Calculated properties

CsRb₄NaBi₂ (P-6m2)
functional: r²SCAN+rVV10
states at the Fermi level: 0.091 per eV per atom

Hf₂Co₂₁B₆ (Fm-3m)
functional: r2SCAN
states at the Fermi level: 0.95 per eV per atom

Ag₂GaAl₄ (R-3m)
functional: r2SCAN
states at the Fermi level: 0.34 per eV per atom

YRh₂Zn₄ (P4₂/mnm)
functional: r2SCAN
states at the Fermi level: 0.43 per eV per atom